Computed values

Pt8In2Sb in P4/mmm by r²SCAN -> colour CIELAB (L*) 85, colour CIELAB (a*) 1, colour CIELAB (b*) 1, colour CIELAB (C*) 2
Be$_{3}$HgZn$_{2}$Te$_{6}$ in No. 156, neutral $\mathrm{v_{Te}}$ (next to 3 Be and 1 Zn), simulation box of 36 atoms by GGA-PBEsol -> theoretical widest gap near the Fermi level 0.452 eV, theoretical gap between filled and empty levels 0.452 eV
Cs3RbPt2Bi4 in Amm2 by vdW-DF-C09 (remark: doubtful) -> hole mass (harmonic mean over directions) 1.006 m_e
chalcopyrite AgAlSe2 in I-42d by r²SCAN -> Frohlich mass (hole) 0.80 m_e, Frohlich mass (electron) 0.16 m_e
Cs2SF6 in P-3m1 by r²SCAN -> electron density of states mass 1.7 m_e, effective density of conduction states at 300 K 5.5e+19 per cm³, distance to the next conduction band 0.53 eV, hole mass 14 m_e, hole density of states mass 21 m_e, effective density of valence states at 300 K 2.4e+21 per cm³
film of R-3m B (10-11) on R3m MoS$_{2}$ (0001) by r2SCAN+rVV10 -> work of separation 1.16 J/m², shortest distance across 1.93 Å, interface dipole -0.02 eV
MoPdS$_{4}$ in No. 14 by SevenNet-0 (machine-learned potential) -> energy of formation -0.32 eV per atom
KTe$_{3}$O$_{6}$F in No. 148 by r²SCAN -> rms displacement at 298 K (F, c) 0.165 Å, rms displacement at 298 K (F, perpendicular to c) 0.150 Å